First-principles data

DFT (r2SCAN) run on tetragonal V₂TiSb (space group P4₂/mmc) finished: 11 component of the elastic stiffness tensor in Voigt notation = 251 GPa, 12 component of the elastic stiffness tensor in Voigt notation = 38.3 GPa, 13 component of the elastic stiffness tensor in Voigt notation = 57.4 GPa, 33 component of the elastic stiffness tensor in Voigt notation = 204 GPa, 44 component of the elastic stiffness tensor in Voigt notation = 56.4 GPa, 66 component of the elastic stiffness tensor in Voigt notation = 44.0 GPa
DFT (r2SCAN) run on cubic Cu₆BiO₈ (space group Fm3̄m) finished: 11 component of the elastic stiffness tensor in Voigt notation = 193 GPa, 12 component of the elastic stiffness tensor in Voigt notation = 112 GPa, 44 component of the elastic stiffness tensor in Voigt notation = 44.6 GPa